Simulation summary

rhombohedral CoSnF6 (space group R-3) by r2SCAN+U => net spin moment 0.00 Bohr magnetons per atom
cubic Ra2YRuO6 (space group Fm-3m) by r2SCAN => net spin moment 0.00 Bohr magnetons per atom